Computed values

DFT-HSE06 predicts that CaCu2SiSe4 (I-42m) (constrained to the CaCu2SiS4 lattice) has a computed min. direct gap of 2.487 eV.